Crystal	Symmetry	Case	Method	Remark	Work function [eV]
In-Sn compound InSn	Pmmn	(001) surface, 20.1-Å-thick slab	r2SCAN meta-GGA	doubtful	4.17
Pd-Zn-Bi compound Pd<sub>6</sub>ZnBi	P4/mmm	(111) surface	r2SCAN meta-GGA	-	4.59
Zr3Zn3C	Fd-3m	(110) surface, ending in Zr2Zn3C over Zn	r2SCAN meta-GGA	-	3.60
La-Zn-Ga compound La<sub>3</sub>Zn<sub>2</sub>Ga	Cmmm	(100) surface, 10.5-Å-thick slab	HSE06 hybrid DFT	-	2.91
Sr-Ir-Sn compound Sr<sub>3</sub>Ir<sub>4</sub>Sn<sub>4</sub>	I-43m	(100) surface, top layer a half-occupied layer of Sr, then 2 Ir	r2SCAN meta-GGA	-	2.47
lanthanum silicide La<sub>5</sub>Si<sub>3</sub>	I4/mcm	(112) surface, top layer 2 La, then La	r2SCAN meta-GGA	-	2.57
lanthanum platinum silicide LaPtSi<sub>2</sub>	Cmcm	(111) surface	r2SCAN meta-GGA	-	3.97
La-Th-Bi compound La<sub>4</sub>ThBi<sub>5</sub>	I4/m	(001) surface	r²SCAN+rVV10	-	3.45